Calculated properties

r2SCAN predicts that a BPd₂(010) slab (Pnnm, orthorhombic) (10.2 Å thick film) has a work function φ of 4.50 eV. r2SCAN gives a CNTa₂(100) slab (P4/mmm, tetragonal) (top layer half a layer of TaC, then TaN) a work function φ of 3.89 eV. r2SCAN predicts that the (100) surface of B2 YAu (Pm-3m) (ending in Y over Au) has a work function φ of 3.42 eV. r2SCAN predicts that a Cu₂GeLa₂Si(101̄2) slab (P6̄m2, hexagonal) (top layer CuGe, then 2 La) has a work function φ of 3.34 eV. r2SCAN gives an AgAl₂Ti(100) slab (I4̄m2, tetragonal) (9.7 Å thick film) a work function φ of 4.18 eV. r2SCAN predicts that a C₃V₄(110) slab (Cmmm, orthorhombic) (top layer half a layer of C, then 2 V) has a work function φ of 5.11 eV. r2SCAN gives an InRu₂Y₆(101) slab (Immm, orthorhombic) (top layer half a layer of In, then Ru) a work function φ of 3.67 eV. r2SCAN gives the (110) surface of Heusler Pd2MnAl (Fm-3m) a work function φ of 4.56 eV.